Simulation summary

r²SCAN gives Sc4GaAl3 (R-3m) a cell volume V (hexagonal axes) of 456.5 Å³ and a number of atoms in the cell of 24.
SCAN predicts that tetragonal diindium pentatelluride (I4/m, no. 87) has a unit-cell volume (Z = 2) of 492.8 Å³ and a volume per atom of 35.20 Å³.
r2SCAN+D3(BJ) gives Rb2VF4 (I4/mmm) a unit-cell volume (Z = 2) of 235.6 Å³ and a volume per atom of 16.83 Å³.
r2SCAN+rVV10 gives monoclinic ordered SrI1.5Cl0.5 (C2/m, no. 12) a volume of the conventional unit cell (24 atoms) of 954.0 Å³ and a volume per atom of 39.75 Å³.
PET-OMat-S (machine-learned potential) predicts that tetragonal Pt10PbGeP2 (I4/mmm, no. 139) has a cell volume (Z = 2) of 455.3 Å³.
HSE06 predicts that Ga3Al2N4P (R3m) has a cell volume (hexagonal axes, 30 atoms) of 374.5 Å³ and a volume per atom of 12.48 Å³.
PET-MAD-S 1.6 (machine-learned potential) predicts that BaIn2Se2Te2 (Cccm) has a volume of the conventional unit cell (28 atoms) of 999.0 Å³.
PBEsol gives Zr3GeO8 (I-42m) a unit-cell volume (24 atoms) of 260.6 Å³ and a volume per atom of 10.86 Å³.
r²SCAN predicts that rhombohedral TmCuTe2 (R-3m, no. 166) has a cell volume V (hexagonal axes, Z = 3) of 415.6 Å³.
AM05 gives hexagonal HfScB4 (P6/mmm, no. 191) a unit cell volume (6 atoms) of 58.56 Å³.
AM05 predicts that zinc-blende magnesium sulfide has a unit-cell volume (Z = 4) of 182.5 Å³.
MACE-MPA-0 (machine-learned potential) gives KInCl3 (R3) a unit cell volume (hexagonal axes) of 1009 Å³, a number of atoms in the cell of 30 and a volume per atom of 33.64 Å³.
r²SCAN predicts that La2CuSbS5 (Cmc21) has a conventional cell volume of 846.0 Å³, a number of atoms in the cell of 36 and a volume per atom of 23.50 Å³.
HSE06+D3(BJ) gives monoclinic C4H5F2NO2 (P21/c, no. 14) a conventional cell volume of 523.8 Å³ and a number of atoms in the cell of 56.
r2SCANh gives monoclinic Ba2Co2O5 (P21, no. 4) a unit cell volume of 274.0 Å³, a number of formula units Z of 2 and a volume per atom of 15.22 Å³.
r2SCAN+U gives monoclinic Cs3NiO2(O2)2 (C2/c, no. 15) a unit cell volume (40 atoms) of 908.8 Å³.
PBEsol predicts that HfAl2 (Cmmm) has a unit-cell volume (Z = 4) of 207.3 Å³ and a volume per atom of 17.27 Å³.
r2SCAN+U gives triclinic Ba4Fe3Cr(SO4)8 (P1, no. 1) a unit cell volume (48 atoms) of 670.1 Å³.
HSE06 gives RuBi2 (Pnnm) a cell volume V of 140.8 Å³ and a number of atoms in the cell of 6.
r2SCAN+D3(BJ) predicts that TaMoS2Se2 (P3m1) has a unit cell volume of 239.5 Å³, a number of atoms in the cell of 12 and a volume per atom of 19.96 Å³.
r²SCAN predicts that tetragonal Ba2YCu3O6 (P4/mmm) has a unit cell volume (Z = 1) of 176.0 Å³.
HSE06 gives cubic zinc nitride a unit-cell volume (Z = 16) of 924.0 Å³.
PBEsol predicts that tetragonal MgWPd6 (P4/mmm, no. 123) has a cell volume V of 117.9 Å³, a number of formula units Z of 1 and a volume per atom of 14.73 Å³.
LDA predicts that Ga2TeSe (P3m1) has a unit-cell volume (8 atoms) of 208.3 Å³ and a volume per atom of 26.04 Å³.